First-principles data

* hexagonal MgPb$_{2}$ in No. 187: PBEsol conventional cell volume 164.1 Å³, number of atoms in the cell 6
* NbSbS2 in P63/mmc: vdW-DF-cx conventional cell volume 163.8 Å³, number of formula units Z 2
* KNaAuAsO4 in I-4: PBEsol unit cell volume 241.1 Å³, number of atoms in the cell 16, volume per atom 15.07 Å³
* orthorhombic NbPd$_{6}$Ag in No. 65: r2SCAN cell volume V 246.1 Å³, number of formula units Z 2
* rhombohedral Tl$_{2}$Cd(CO$_{3}$)$_{2}$ in No. 166: r²SCAN+rVV10 conventional cell volume (hexagonal axes, 33 atoms) 470.9 Å³
* orthorhombic La$_{2}$O$_{3}$ in No. 60: r2SCAN unit cell volume 345.0 Å³, number of atoms in the cell 20, volume per atom 17.25 Å³
* hexagonal Zr$_{2}$Mn$_{3}$Si in No. 194: PBEsol cell volume (12 atoms) 167.3 Å³, volume per atom 13.94 Å³
* tetragonal GdRuNiSi$_{2}$ in No. 119: PBE volume of the unit cell 159.9 Å³, number of formula units Z 2, volume per atom 15.99 Å³